Calculated properties

Ba$_{2}$MnSO$_{6}$ (P4/mmm)
functional: PBEsol
remark: not the ground state
net magnetic moment μ: 0.3 Bohr magnetons per atom

half-Heusler HfNiSn (F-43m)
functional: HSE06+D3
net magnetic moment μ: 0.0 Bohr magnetons per atom

VNi$_{5}$Zn$_{2}$ (I4/mmm)
functional: r2SCAN
net magnetic moment μ: 0.0 Bohr magnetons per atom

AgCrHfS$_{4}$ (Imma)
functional: r2SCAN
net magnetic moment μ: 0.0 Bohr magnetons per atom